Computed values

At the DFT (r2SCAN) level, CeAu4Si2 (space group Cmmm) shows a DOS at EF with SOC of 0.39 per eV per atom. According to DFT (r2SCAN), Ta4MnNi (space group I422) has a DOS at EF with SOC of 0.79 per eV per atom and a cohesive energy Ec including the spin-orbit interaction of 6.41 eV per atom. According to DFT (r2SCAN), Pt6Si5 (space group P21/m) has a DOS at EF with SOC of 0.12 per eV per atom and a cohesive energy Ec including the spin-orbit interaction of 5.61 eV per atom. According to DFT (r2SCAN), Sc5Sn3 (space group I4/mcm) has a DOS at EF with SOC of 0.49 per eV per atom.